r²SCAN predicts that Al<sub>3</sub>Ba<sub>2</sub>Si (Pmm2, orthorhombic) has a total spin moment per formula unit of 0.00 μB.
r²SCAN gives UPaAs<sub>4</sub> (P4mm, tetragonal) a magnetic moment of 0.00 μB per formula unit.
r²SCAN+rVV10 gives In<sub>5</sub>PdLa (P4/mmm, tetragonal) a net moment per formula unit of 0.00 μB.
r²SCAN predicts that SnRhRu<sub>3</sub>Sc<sub>3</sub> (R-3m, rhombohedral) has a M<sub>tot</sub> of 0.00 μB per formula unit.
r²SCAN+rVV10 predicts that Li4LaAsI4 (I4/mmm) has a net moment of 0.00 μB/formula unit.
r²SCAN predicts that In3GaO6 (Cm) has a net moment per formula unit of 0.00 μB.
r²SCAN predicts that SnCu<sub>2</sub>Se<sub>2</sub>S (Cmc2<sub>1</sub>, orthorhombic) has a magnetic moment of 0.00 μB per formula unit.
HSE06 predicts that La<sub>3</sub>PbO<sub>6</sub> (C2/c, monoclinic) has a total magnetic moment of 0.00 μB per formula unit.
r²SCAN+rVV10 predicts that CoGeS4 (P1) (remark: the magnetic order is undecided) has a magnetic moment per formula unit of 0.54 μB.
r²SCAN+rVV10 gives ReWVSe<sub>3</sub>S<sub>3</sub> (P6<sub>3</sub>, hexagonal) a magnetic moment of 0.00 μB/formula unit.
r²SCANh gives W<sub>7</sub>TaAlCa<sub>7</sub>Sr<sub>16</sub>O<sub>48</sub> (P1, triclinic) a total magnetic moment of 0.00 μB/formula unit.
r²SCAN predicts that Be<sub>2</sub>Cu<sub>2</sub>GeO<sub>5</sub> (Cc, monoclinic) has a total spin moment of 0.00 μB/formula unit.
r²SCAN+rVV10 predicts that PdTl<sub>2</sub>Se<sub>2</sub> (Immm, orthorhombic) has a magnetic moment of 0.00 μB/formula unit.
r²SCAN predicts that Mg<sub>3</sub>TeO<sub>6</sub> (R-3, rhombohedral) has a magnetic moment of 0.00 μB per formula unit.
r²SCAN predicts that Co2RhSi (Pnma) has a net moment of 0.00 μB/formula unit.
r²SCAN gives Ni<sub>4</sub>Co<sub>3</sub> (I4/mmm, tetragonal) a magnetic moment per formula unit of 8.31 μB.
HSE06 predicts that chrysoberyl (Al<sub>2</sub>BeO<sub>4</sub>) has a total magnetization per formula unit of 0.00 μ_B.
r²SCAN+rVV10 predicts that LuLiI<sub>3</sub> (P6<sub>3</sub>22, hexagonal) has a magnetic moment of 0.00 μB per formula unit.
r²SCAN gives Co<sub>3</sub>Ti (I4/mmm, tetragonal) (remark: doubtful) a magnetic moment of 3.54 μB/formula unit.
HSE06+D3 predicts that Ga<sub>2</sub>TeSe<sub>2</sub> (I4<sub>1</sub>md, tetragonal) has a magnetic moment of 0.00 μB/formula unit.
r²SCAN+rVV10 predicts that OsK<sub>2</sub>Br<sub>4</sub>Cl<sub>2</sub> (C2/m, monoclinic) has a total magnetic moment per formula unit of 0.00 μB.
r²SCAN+rVV10 gives YScCCl2 (R3m) a total magnetic moment per formula unit of 0.00 μB.
optB88-vdW predicts that lacunar spinel V<sub>4</sub>AlS<sub>8</sub> (F-43m, cubic) has a magnetic moment per formula unit of 5.00 μB.
PBE predicts that ilmenite-type SnMnO<sub>3</sub> has a net moment per formula unit of 0.00 μB.
revPBE gives CuNi (P-6m2, hexagonal) a total spin moment of 0.17 μB per formula unit.
r²SCAN predicts that SnY<sub>3</sub> (P4<sub>2</sub>/n, tetragonal) has a total spin moment per formula unit of 0.00 μB.
PBEsol predicts that Ni<sub>5</sub>Fe (P-62m, hexagonal) (remark: another spin order may be lower) has a total magnetic moment per formula unit of 5.78 μB.
PBEsol gives AuCo (P4/nmm, tetragonal) (remark: another spin order may be lower) a total spin moment of 1.67 μB/formula unit.
r²SCAN predicts that Sn<sub>4</sub>VS<sub>9</sub>Se (P3m1, trigonal) (remark: another spin order may be lower) has a total magnetization per formula unit of 1.01 μ_B.
r²SCAN predicts that BeFe<sub>2</sub> (I4/mcm, tetragonal) has a total spin moment per formula unit of 4.9 μB.
r²SCAN predicts that La4ScN4 (I4/m) (remark: the magnetic order is undecided) has a magnetic moment of 0.58 μB/formula unit.
PBEsol gives GdSrO<sub>4</sub> (Cm, monoclinic) (remark: doubtful: the cells may be in different spin or electronic states, so their differences needn't come from the stated change; another spin order may be lower) a M<sub>tot</sub> of 6.0 μB per formula unit.